Computed values

Mg3TaPt4 (No. 123) by r2SCAN meta-GGA → shear modulus 76.5 GPa, E-modulus 197 GPa, Poisson's coefficient ν 0.29, calculated density 13.7 g/cm³, bulk modulus B 155 GPa, universal anisotropy factor A_U 0.59
Zr2NbGe2 (No. 127) by r2SCAN meta-GGA → shear modulus 97.1 GPa, E-modulus 240 GPa, Poisson's coefficient ν 0.23, calculated density 7.55 g/cm³, bulk modulus B 149 GPa, universal anisotropy factor A_U 0.11